DFT-r2SCAN run on Sc2GeS [R-3m] finished: net magnetic moment = 0.00 μB per formula unit
r2SCANh run on LaSc17Ir6O36 [P1] finished: magnetic moment = 0.00 μB/formula unit
DFT-r2SCAN run on TiPdNi2Ge2 [P4mm] (remark: another spin order may be lower) finished: total spin moment = 1.47 μB per formula unit
r2SCAN+U run on Li3Mn3Ti2O10 [P-1] finished: total magnetic moment = 0.00 μB per formula unit